## Ca2ScPt4Si3 (No. 115)
DFT-r2SCAN results
unit-cell volume (10 atoms): 183.3 Å³

## Ca2Rh2As (No. 43)
r2SCAN+rVV10 results
unit-cell volume: 818.0 Å³
number of formula units Z: 8
volume per atom: 20.45 Å³

## Na3TeF (No. 221)
PET-MAD-S 1.6 (machine-learned potential) results
volume of the unit cell (Z = 1): 99.33 Å³

## Ta2O5 (No. 59)
PET-OMat-S+D3(BJ) (machine-learned potential) results
unit cell volume: 196.0 Å³
number of formula units Z: 2

## Cu4Si3 (No. 164)
DFT-r2SCAN results
unit cell volume: 1093 Å³
number of formula units Z: 11

## ScBi2AlO6 (No. 146)
DFT-PBE results
unit cell volume (hexagonal axes, Z = 3): 383.4 Å³

## LaSc3O6 (No. 146)
MACE-MPA-0 (machine-learned potential) results
cell volume (hexagonal axes, 30 atoms): 389.9 Å³

## AcInO3 (No. 74)
DFT-r2SCAN results
volume of the conventional unit cell: 293.8 Å³
number of formula units Z: 4
volume per atom: 14.69 Å³

## Ag3Cl2F (No. 36)
DFT-r2SCAN results
volume of the conventional unit cell: 471.1 Å³
number of atoms in the cell: 24

## Fe2Ge3 (No. 167)
DFT-r2SCAN results
cell volume V (hexagonal axes, 30 atoms): 466.5 Å³

## Ni7B3 (No. 186)
DFT-r2SCAN results
unit cell volume (20 atoms): 178.8 Å³
volume per atom: 8.940 Å³

## orthorhombic ZnSiN2
DFT-PBE results
unit cell volume (Z = 4): 169.1 Å³
volume per atom: 10.57 Å³

## CaPbBi2O6 (R3)
DFT-r2SCAN results
conventional cell volume (hexagonal axes, Z = 3): 467.1 Å³

## Pt2Te3 (No. 167)
optB86b-vdW results
conventional cell volume (hexagonal axes, Z = 6): 751.8 Å³

## MgZrCo2 (No. 225)
r2SCAN+rVV10 results
conventional cell volume (16 atoms): 227.8 Å³
volume per atom: 14.24 Å³

## Mg6TiO8 (No. 225)
DFT-HSE06 results
unit cell volume: 597.6 Å³
number of formula units Z: 4

## NaLi3TiTeSe3 (P212121)
r2SCAN+rVV10 results
unit cell volume (36 atoms): 891.0 Å³

## Pt2AsTe (No. 187)
MACE-MPA-0 (machine-learned potential) results
cell volume V: 81.67 Å³
number of atoms in the cell: 4

## V3W2 (No. 166)
r2SCAN+SOC results
volume of the unit cell (hexagonal axes): 213.8 Å³
number of atoms in the cell: 15

## ScPb2TaO6 (Amm2)
DFT-PBE results
unit cell volume (Z = 2): 284.3 Å³

## AuSb2 (Pa-3)
DFT-PBEsol results
volume of the conventional unit cell (12 atoms): 296.9 Å³

## L21 Ru2FeSn
DFT-PBE results
conventional cell volume (Z = 4): 246.3 Å³
volume per atom: 15.39 Å³

## Mg3Hg3S4Se2 (P3m1)
DFT-PBEsol results
cell volume (Z = 1): 300.8 Å³

## NaNO2 (No. 14)
DFT-r2SCAN results
unit cell volume (16 atoms): 207.0 Å³